DFT results

## junction between β-Ga₂O₃ and β-Al₀.₇₅In₀.₂₅GaO₃, coherently strained to (001)-oriented β-Al₀.₇₅In₀.₂₅GaO₃
a dielectric-dependent hybrid with spin–orbit coupling results
remark: this method failed a lab check: barrier for holes
band offset VBM(β-Ga₂O₃) − VBM(β-Al₀.₇₅In₀.₂₅GaO₃): 0.0292 eV

## junction between Al₀.₈₇₅Ga₀.₁₂₅N and AlN, coherently strained to (0001)-oriented Al₀.₃₇₅Ga₀.₆₂₅N
HSE06 with spin–orbit coupling results
remark: this method failed a lab check: barrier for holes
band offset VBM(Al₀.₈₇₅Ga₀.₁₂₅N) − VBM(AlN): 0.033 eV

## junction between LaScO₃ and BiLuO₃, coherently strained to (001)-oriented BiLuO₃
a dielectric-dependent hybrid with spin–orbit coupling results
band offset VBM(LaScO₃) − VBM(BiLuO₃): -0.865 eV
calculated band gap of LaScO₃: 5.973 eV
calculated band gap of BiLuO₃: 3.557 eV

## junction between PbHfO₃ and KTaO₃, coherently strained to (001)-oriented KTaO₃
a dielectric-dependent hybrid with spin–orbit coupling results
band offset VBM(PbHfO₃) − VBM(KTaO₃): 0.901 eV
calculated band gap of PbHfO₃: 3.048 eV
calculated band gap of KTaO₃: 3.775 eV

## junction between BaZr₀.₇₅Sn₀.₂₅O₃ and BaZrO₃, coherently strained to (001)-oriented BaZrO₃
a dielectric-dependent hybrid with spin–orbit coupling results
band offset VBM(BaZr₀.₇₅Sn₀.₂₅O₃) − VBM(BaZrO₃): -0.049 eV
calculated band gap of BaZr₀.₇₅Sn₀.₂₅O₃: 5.405 eV
calculated band gap of BaZrO₃: 5.163 eV

## junction between AgSbO₃ and SrZr₀.₅Ge₀.₅O₃, coherently strained to (001)-oriented SrTiO₃
a dielectric-dependent hybrid with spin–orbit coupling results
band offset VBM(AgSbO₃) − VBM(SrZr₀.₅Ge₀.₅O₃): 1.080 eV
calculated band gap of AgSbO₃: 0.999 eV
calculated band gap of SrZr₀.₅Ge₀.₅O₃: 6.753 eV

## junction between KNbO₃ and Ba₀.₅Sr₀.₅HfO₃, coherently strained to (001)-oriented BaSn₀.₅Ti₀.₅O₃
a dielectric-dependent hybrid with spin–orbit coupling results
band offset VBM(KNbO₃) − VBM(Ba₀.₅Sr₀.₅HfO₃): 0.544 eV
calculated band gap of KNbO₃: 2.772 eV
calculated band gap of Ba₀.₅Sr₀.₅HfO₃: 5.998 eV

## Si0.03125Ge0.96875/AlAs0.75Sb0.25 on Ge(110)
HSE06 with spin–orbit coupling results
band offset VBM(Si₀.₀₃₁₂₅Ge₀.₉₆₈₇₅) − VBM(AlAs₀.₇₅Sb₀.₂₅): 0.733 eV
calculated band gap of Si₀.₀₃₁₂₅Ge₀.₉₆₈₇₅: 0.724 eV
calculated band gap of AlAs₀.₇₅Sb₀.₂₅: 1.260 eV

## junction between Ba₀.₅Ca₀.₅SnO₃ and KTa₀.₇₅Sb₀.₂₅O₃, coherently strained to (001)-oriented KTa₀.₇₅Sb₀.₂₅O₃
a dielectric-dependent hybrid with spin–orbit coupling results
band offset VBM(Ba₀.₅Ca₀.₅SnO₃) − VBM(KTa₀.₇₅Sb₀.₂₅O₃): -0.327 eV
calculated band gap of Ba₀.₅Ca₀.₅SnO₃: 4.237 eV
calculated band gap of KTa₀.₇₅Sb₀.₂₅O₃: 4.124 eV

## junction between β-Al₁.₂₅Ga₀.₇₅O₃ and β-AlIn₀.₅Ga₀.₅O₃, coherently strained to (010)-oriented β-AlIn₀.₂₅Ga₀.₇₅O₃
a dielectric-dependent hybrid with spin–orbit coupling results
remark: this method failed a lab check: barrier for holes
band offset VBM(β-Al₁.₂₅Ga₀.₇₅O₃) − VBM(β-AlIn₀.₅Ga₀.₅O₃): 0.018 eV

## junction between In₀.₉₃₇₅Ga₀.₀₆₂₅As₀.₈₇₅Sb₀.₁₂₅ and Hg₀.₃₁₂₅Cd₀.₅₆₂₅Mg₀.₁₂₅Se, coherently strained to (110)-oriented InP₀.₅Sb₀.₅
HSE06 with spin–orbit coupling results
remark: a layer has next to no gap
band offset VBM(In₀.₉₃₇₅Ga₀.₀₆₂₅As₀.₈₇₅Sb₀.₁₂₅) − VBM(Hg₀.₃₁₂₅Cd₀.₅₆₂₅Mg₀.₁₂₅Se): 0.771 eV
calculated band gap of In₀.₉₃₇₅Ga₀.₀₆₂₅As₀.₈₇₅Sb₀.₁₂₅: -0.032 eV
calculated band gap of Hg₀.₃₁₂₅Cd₀.₅₆₂₅Mg₀.₁₂₅Se: 0.906 eV

## In0.0625Al0.9375As/In0.5625Al0.4375As0.375P0.625 on GaAs(110)
HSE06 with spin–orbit coupling results
band offset VBM(In₀.₀₆₂₅Al₀.₉₃₇₅As) − VBM(In₀.₅₆₂₅Al₀.₄₃₇₅As₀.₃₇₅P₀.₆₂₅): -0.117 eV
calculated band gap of In₀.₀₆₂₅Al₀.₉₃₇₅As: 1.897 eV
calculated band gap of In₀.₅₆₂₅Al₀.₄₃₇₅As₀.₃₇₅P₀.₆₂₅: 1.736 eV

## junction between BaSnO₃ and Sr₀.₅Pb₀.₅Zr₀.₅Ti₀.₅O₃, coherently strained to (001)-oriented BaSnO₃
a dielectric-dependent hybrid with spin–orbit coupling results
band offset VBM(BaSnO₃) − VBM(Sr₀.₅Pb₀.₅Zr₀.₅Ti₀.₅O₃): -1.348 eV
calculated band gap of BaSnO₃: 3.031 eV
calculated band gap of Sr₀.₅Pb₀.₅Zr₀.₅Ti₀.₅O₃: 3.319 eV

## In0.1875Al0.6875Ga0.125N/In0.0625Al0.625Ga0.3125N on GaN(10−10)
HSE06 with spin–orbit coupling results
remark: this method failed a lab check: barrier for holes
band offset VBM(In₀.₁₈₇₅Al₀.₆₈₇₅Ga₀.₁₂₅N) − VBM(In₀.₀₆₂₅Al₀.₆₂₅Ga₀.₃₁₂₅N): -0.00396 eV

## junction between In₀.₃₇₅Ga₀.₆₂₅P₀.₃₇₅Sb₀.₆₂₅ and InP₀.₉₃₇₅Sb₀.₀₆₂₅, coherently strained to (001)-oriented InP₀.₉₃₇₅Sb₀.₀₆₂₅
HSE06 with spin–orbit coupling results
band offset VBM(In₀.₃₇₅Ga₀.₆₂₅P₀.₃₇₅Sb₀.₆₂₅) − VBM(InP₀.₉₃₇₅Sb₀.₀₆₂₅): 0.718 eV
calculated band gap of InP₀.₉₃₇₅Sb₀.₀₆₂₅: 1.112 eV

## junction between β-Al₀.₇₅In₀.₂₅GaO₃ and β-Al₀.₇₅Ga₁.₂₅O₃, coherently strained to (010)-oriented β-Ga₂O₃
a dielectric-dependent hybrid with spin–orbit coupling results
remark: this method failed a lab check: barrier for holes
band offset VBM(β-Al₀.₇₅In₀.₂₅GaO₃) − VBM(β-Al₀.₇₅Ga₁.₂₅O₃): -0.001 eV

## junction between BiScO₃ and KNbO₃, coherently strained to (001)-oriented BiScO₃
a dielectric-dependent hybrid with spin–orbit coupling results
band offset VBM(BiScO₃) − VBM(KNbO₃): 0.473 eV
calculated band gap of BiScO₃: 3.488 eV
calculated band gap of KNbO₃: 2.833 eV

## junction between Cd₀.₉₃₇₅Mg₀.₀₆₂₅Te and InSb, coherently strained to (110)-oriented In₀.₇₅Al₀.₂₅Sb
HSE06 with spin–orbit coupling results
band offset VBM(Cd₀.₉₃₇₅Mg₀.₀₆₂₅Te) − VBM(InSb): -0.814 eV
calculated band gap of Cd₀.₉₃₇₅Mg₀.₀₆₂₅Te: 1.36 eV

## junction between Si₀.₅₆₂₅Ge₀.₃₁₂₅Sn₀.₁₂₅ and Ge, coherently strained to (001)-oriented Ge
HSE06 with spin–orbit coupling results
band offset VBM(Si₀.₅₆₂₅Ge₀.₃₁₂₅Sn₀.₁₂₅) − VBM(Ge): -0.283 eV
calculated band gap of Si₀.₅₆₂₅Ge₀.₃₁₂₅Sn₀.₁₂₅: 0.767 eV
calculated band gap of Ge: 0.716 eV

## junction between PbZr₀.₂₅Ge₀.₇₅O₃ and BaSn₀.₂₅Ti₀.₇₅O₃, coherently strained to (001)-oriented BaSn₀.₂₅Ti₀.₇₅O₃
a dielectric-dependent hybrid with spin–orbit coupling results
band offset VBM(PbZr₀.₂₅Ge₀.₇₅O₃) − VBM(BaSn₀.₂₅Ti₀.₇₅O₃): 0.906 eV
calculated band gap of PbZr₀.₂₅Ge₀.₇₅O₃: 2.934 eV
calculated band gap of BaSn₀.₂₅Ti₀.₇₅O₃: 3.471 eV

## junction between ZnO and Mg₀.₃₁₂₅Zn₀.₆₈₇₅O, coherently strained to (0001)-oriented Cd₀.₁₂₅Zn₀.₈₇₅O
HSE06 with spin–orbit coupling results
remark: this method failed a lab check: barrier for holes
band offset VBM(ZnO) − VBM(Mg₀.₃₁₂₅Zn₀.₆₈₇₅O): 0.274 eV

## junction between ZnSe and AlP, coherently strained to (110)-oriented GaAs₀.₃₃P₀.₆₇
HSE06 with spin–orbit coupling results
band offset VBM(ZnSe) − VBM(AlP): 0.159 eV
calculated band gap of ZnSe: 2.33 eV
calculated band gap of AlP: 2.21 eV

## junction between GaAs and MgS₀.₈₇₅Te₀.₁₂₅, coherently strained to (110)-oriented GaAs
HSE06 with spin–orbit coupling results
band offset VBM(GaAs) − VBM(MgS₀.₈₇₅Te₀.₁₂₅): 1.681 eV
calculated band gap of GaAs: 1.304 eV
calculated band gap of MgS₀.₈₇₅Te₀.₁₂₅: 3.440 eV

## junction between β-AlIn₀.₂₅Ga₀.₇₅O₃ and β-Al₁.₂₅Ga₀.₇₅O₃, coherently strained to (2̄01)-oriented β-AlIn₀.₂₅Ga₀.₇₅O₃
a dielectric-dependent hybrid with spin–orbit coupling results
remark: this method failed a lab check: barrier for holes
band offset VBM(β-AlIn₀.₂₅Ga₀.₇₅O₃) − VBM(β-Al₁.₂₅Ga₀.₇₅O₃): 0.259 eV